monoclinic Al5Rh2Ta (space group Cm) by hybrid DFT (HSE06) => volume of the conventional unit cell (16 atoms) 239.1 Å³
orthorhombic HgMgSe2 (space group Pmn2_1) by hybrid DFT (HSE06) => volume of the conventional unit cell 222.8 Å³, number of formula units Z 2
tetragonal Mg2K3F7 (space group I4/mmm) by MS0 => volume of the conventional unit cell 334.3 Å³, number of atoms in the cell 24, volume per atom 13.93 Å³
hexagonal Al2Ti (space group P6/mmm) by TM => volume of the conventional unit cell 47.22 Å³, number of atoms in the cell 3
Mg9Se8I2 (space group P-3m1) by r2SCAN+rVV10 => volume of the conventional unit cell (Z = 1) 423.7 Å³, volume per atom 22.30 Å³
orthorhombic WSi2 (space group Cccm) by DFT (r2SCAN) => volume of the conventional unit cell 643.2 Å³, number of atoms in the cell 48, volume per atom 13.40 Å³
orthorhombic CoYSi (space group Pnma) by DFT (r2SCAN) => volume of the conventional unit cell 201.5 Å³, number of atoms in the cell 12
Ba2MgCl6 (space group I4/m) by r2SCAN+rVV10 => volume of the conventional unit cell (Z = 2) 460.6 Å³
orthorhombic Hg3Pd6Mg3La2Sr (space group F222) by DFT (r2SCAN) => volume of the conventional unit cell 1308 Å³, number of formula units Z 4
orthorhombic Al3Fe3CuMn (space group Imm2) by DFT (r2SCAN) (remark: doubtful: it relaxed to a cell whose proportions differ from the given one's by over 8%) => volume of the conventional unit cell (16 atoms) 205.9 Å³
trigonal Rh3ZrY2 (space group P-3m1) by hybrid DFT (HSE06) => volume of the conventional unit cell 114.3 Å³, number of formula units Z 1
monoclinic TiZrN2 (space group C2/m) by r2SCAN-L => volume of the conventional unit cell 87.74 Å³, number of formula units Z 2
monoclinic Ge3Si7 (space group Cm) by GFN1-xTB (tight binding) => volume of the conventional unit cell 452.8 Å³, number of atoms in the cell 20
orthorhombic Ga4SeTe5 (space group Imm2) by DFT (r2SCAN) => volume of the conventional unit cell (20 atoms) 517.5 Å³
delafossite CuScO2 (space group R-3m) by r2SCAN+rVV10 => volume of the conventional unit cell (hexagonal axes) 151.2 Å³, number of formula units Z 3
hexagonal GaAl3BaO7 (space group P6_3) by MACE-MPA-0 (machine-learned potential) => volume of the conventional unit cell (24 atoms) 296.1 Å³
tetragonal CdAg2I4 (space group P-42m) by r2SCAN+D3(BJ)-ATM => volume of the conventional unit cell (Z = 1) 261.0 Å³
t-Bi2Pt by LAK => volume of the conventional unit cell 267.1 Å³, number of formula units Z 3, volume per atom 29.68 Å³
orthorhombic Co3Mn3Ge2 (space group Amm2) by DFT-PBE => volume of the conventional unit cell 188.1 Å³, number of atoms in the cell 16
orthorhombic SnThH (space group Cmcm) by DFT (r2SCAN) => volume of the conventional unit cell 239.9 Å³, number of formula units Z 4, volume per atom 19.99 Å³
wolframite-type TaGaO4 by hybrid DFT (HSE06) => volume of the conventional unit cell 127.1 Å³, number of formula units Z 2, volume per atom 10.59 Å³
triclinic AuRbSe2O8 (space group P-1) by DFT-PBEsol => volume of the conventional unit cell (Z = 1) 200.0 Å³
γ-LiBO2 by rev-vdW-DF2 => volume of the conventional unit cell (Z = 4) 115.5 Å³
Y2PdAs2 (space group P63mc) by DFT (r2SCAN) => volume of the conventional unit cell 220.1 Å³, number of atoms in the cell 10
CoPd2ZrO6 (space group P-1) by r2SCAN+U => volume of the conventional unit cell (Z = 2) 220.0 Å³
trigonal ZnHgCdSe3 (space group P3m1) by DFT (r2SCAN) => volume of the conventional unit cell 161.6 Å³, number of formula units Z 1, volume per atom 26.94 Å³
trigonal Zn3SiGe2C3S3 (space group P31m) by DFT-PBEsol => volume of the conventional unit cell (Z = 1) 174.8 Å³
rhombohedral Sb3S4 (space group R-3m) by r2SCAN+D3(BJ) => volume of the conventional unit cell (hexagonal axes, 21 atoms) 507.5 Å³
Fe4GaAl3 (space group P4/mmm) by DFT (r2SCAN) => volume of the conventional unit cell 102.4 Å³, number of atoms in the cell 8
monoclinic GaAl2InAs3Sb (space group Cm) by SevenNet-l3i5+D3(BJ) (machine-learned potential) => volume of the conventional unit cell 415.0 Å³, number of atoms in the cell 16
α-Mg3Bi2 (space group P-3m1) by rVV10 => volume of the conventional unit cell 145.2 Å³, number of formula units Z 1
Zn3BeAl8O16 (space group P63mc) by DFT (r2SCAN) => volume of the conventional unit cell 509.6 Å³, number of formula units Z 2, volume per atom 9.100 Å³